We ran r2SCAN+rVV10 on a-Pb–Zr–O (20 at.% Pb, 20 at.% Zr and 60 at.% O) (remark: a learned potential made the glass) and found that its density is 6.82 g/cm³. We ran LDA on CaMg₂S₃ (Immm) (remark: doubtful: it includes the strain energy of another functional's geometry) and found that its formation energy is -1.81 eV per atom. We ran LDA on GaInK₂S₄ (C2) (1 + 1 superlattice) and found that its computed band gap is 2.43 eV. We ran r2SCAN on Ni₂Sr₂Zn (C2/c) and found that its colour CIELAB (L*) is 78, its colour CIELAB (a*) is 2, its colour CIELAB (b*) is 5 and its colour CIELAB (C*) is 6. When Fm-3m ThSe(100)/P6₃/m Si₃N₄(10-10) is calculated with r2SCAN+rVV10, the shortest distance across is 2.25 Å and the interface dipole is -2.10 eV. We ran PBEsol on phosphorus substituting for selenium (next to 3 Cd and 1 Zn) in Cd₂HgSe₅Zn₂ (R3m) (1 in 20) (remark: doubtful: the moment doesn't fit the electron count, so bands are partly filled on this k-mesh) and found that its net spin moment of the cell is 0.521 μB and its largest spin moment on one atom is 0.096 μB. We ran PBEsol on CdMgSe₃TeZn₂ (Cm) (+1.5% shear strain between [010] and [001]) and found that its lowest optical phonon at the zone centre (negative if imaginary) is 52.26 cm⁻¹. We ran r2SCAN on Ca₂F₂Se (I4/mmm) and found that its energy above hull is 66 meV/atom, its cohesive energy is 5.10 eV/atom and its density is 3.75 g/cm³. We ran a thermal average over PBEsol's bands (fitted to HSE06's, with spin-orbit coupling) on Bi₂Mg₈Te₅ (C2) (carriers: holes) and found that its holes' conductivity mass on HSE06's bands is 1.526 mₑ. When Au₄Ti (Immm) is calculated with r2SCAN, the wavelength (dip in reflectance) is 480 nm and the reflectance (dip in reflectance) is 49 %. When Ge₂La₃O₁₄SbZn₃ (P321) is calculated with r2SCAN, the bulk modulus is 118 GPa. We ran r2SCAN+rVV10 on Pm-3m FeRh(111)/P6₃/mmc Zr(0001) and found that its work of separation is 4.78 J/m², its shortest distance across is 2.36 Å and its contact potential is 0.26 eV. When B₄Y (P4/mbm) is calculated with PET-OMat (a learned potential that was trained on PBE), at its own relaxed structure and not DFT's, the formation energy is -0.59 eV per atom. As measured, B4Y (P4/mbm) has a formation enthalpy of -261.7 kJ/mol (UB4 type, 298 K, reaction calorimetry with Pt). When CoCr₂O₆Sn (R3) is calculated with MACE-MPA-0 (machine-learned potential), the bulk modulus is 176 GPa. We ran r2SCAN on AgPt₂Y (P4/mmm) (remark: metallic, and in good metals electrons carry most of the heat) and found that its bulk over shear modulus is 2.55, its longitudinal sound speed is 4.08 km/s, its transverse sound speed is 2.07 km/s, its mean sound speed is 2.32 km/s, its Debye temperature is 264 K and its minimum lattice thermal conductivity is 0.67 W/(m K). When Ni2MoS5 (P63/mmc) is calculated with r2SCAN+rVV10 (remark: the magnetic order is undecided), the largest atomic moment is 0.35 μB, the magnetisation is 0.02 T, the size of the spin polarisation at Fermi level is 1 % and the lead of parallel spins over the best other order is -1 meV per magnetic atom.